Simulation summary

Ni3Te2 (P21/m)
functional: DFT-r2SCAN
unscreened plasma energy of free electrons: 3.16 eV
least unscreened plasma energy over polarisations: 2.49 eV
plasmonic quality −ε1/ε2 at 633 nm: 0.48
sunlight absorbed by an opaque piece: 43 %
daylight through a 10 nm film: 43 %
mean interband ε2 from 800 to 2500 nm: 35

a-HfSiO<sub>4</sub>, Ir<sub>Hf</sub> defect
functional: DFT-HSE06
remark: this method missed its lab check; a learned potential made the glass
standard deviation over sites of the vertical level above valence band (charge +1 to 0): 0.51 eV
standard deviation over sites of the vertical level above valence band (charge 0 to +1): 0.28 eV
standard deviation over sites of the vertical level above valence band (charge 0 to -1): 0.29 eV
standard deviation over sites of the vertical level above valence band (charge -1 to 0): 0.41 eV
standard deviation over sites of the vertical level above valence band (charge -2 to -1): 0.33 eV
standard deviation over sites of the vertical level above valence band (charge -2 to -3): 0.42 eV

tetragonal BeP<sub>2</sub> (I4<sub>1</sub>/amd)
functional: r2SCAN+rVV10
shear modulus: 78 GPa
Young's modulus: 186 GPa

monoclinic AuGeTe<sub>4</sub> (C2/m)
functional: r2SCAN+rVV10
interband ε2 (3 eV): 7.7
interband ε2 (5 eV): 3.5

PdPS (Pbcn)
functional: r2SCAN + spin-orbit coupling
remark: The undoped crystal's own electrons and holes change the coefficient by 10 μV/K or more up to 10¹⁹ per cm³ at 900 K, and the second set's often at heavier doping and lower temperature too. Those values, of which some even have their sign reversed, hang on the gap, and on giving electrons and holes the same relaxation time. r2SCAN usually makes a gap too narrow. HSE06 gives these bands a gap of 1.80 eV
undoped Seebeck coefficient (a, 600 K): 794 μV/K
undoped Seebeck coefficient (a, 900 K): 578 μV/K
undoped Seebeck coefficient (b, 600 K): -682 μV/K
undoped Seebeck coefficient (b, 900 K): -480 μV/K
undoped Seebeck coefficient (c, 600 K): -755 μV/K
undoped Seebeck coefficient (c, 900 K): -509 μV/K

PbPuBr6 (C2/m)
functional: r2SCAN+rVV10
site moments (Pu): 4.02 μB

tetragonal Sc<sub>17</sub>Ti<sub>18</sub>N<sub>36</sub> (I-4m2)
functional: DFT-PBEsol
bulk modulus: 249 GPa

Ti3BiH (Pm-3m)
functional: DFT-r2SCAN
states at the Fermi level: 0.62 per eV per atom

CsAg2AtCl2 (P21/m)
functional: r2SCAN+rVV10
mean Bader charge (Cs): 0.86 e
mean Bader charge (Ag): 0.37 e
mean Bader charge (At): -0.21 e
mean Bader charge (Cl): -0.69 e

orthorhombic NiP<sub>3</sub>O<sub>9</sub> (Pccn)
functional: r2SCAN+U
mean Bader charge (Ni): 1.65 e
mean Bader charge (P): 3.90 e
mean Bader charge (O): -1.48 e

Heusler HfNi2Al (Fm-3m), (110) surface, 4.3 Å film
functional: WC
remark: doubtful: it includes the strain energy of another functional's geometry
surface energy: 2.16 J/m2

triclinic ReTe<sub>2</sub> (P-1)
functional: r2SCAN+rVV10
mean Bader charge (Re): 0.26 e
mean Bader charge (Te): -0.13 e

tetragonal SbCl<sub>3</sub>F<sub>2</sub> (I-4)
functional: r2SCAN+rVV10
electron mass (in the ab plane): 0.98 m_e
electron mass (along c): 0.53 m_e

monoclinic Ta<sub>2</sub>Mo<sub>3</sub>CrN<sub>6</sub> (C2/m)
functional: PET-OMat-S (machine-learned potential)
energy of formation: -0.65 eV/atom

hexagonal Zr<sub>3</sub>N<sub>2</sub>S (P6<sub>3</sub>/mmc)
functional: DFT-r2SCAN
mean interband ε2 from 800 to 2500 nm: 57

a-SiCN:H (17 at.% Si, 64 at.% C, 5 at.% N and 14 at.% H, 2.744 g/cm3)
functional: r2SCAN+rVV10
remark: a learned potential made the glass; the glass is under strong stress
pressure: 10.2 GPa